Crystal & Space group & Method & net magnetization [μB/atom] \\
\hline
TaMoCo & I4mm & PBEsol+SOC & 0.44 \\
Fe4Al3 & I4/mmm & BLYP & 1.16 \\